Computed values

Task: estimate the PBE result for Al2CuCo (space group Fm-3m, #225).
Answer: unit cell volume 198.5 Å³, number of atoms in the cell 16 and volume per atom 12.41 Å³

Task: estimate the PBE+D3(BJ) result for Se (space group C2, #5).
Answer: unit-cell volume 147.0 Å³, number of atoms in the cell 6 and volume per atom 24.50 Å³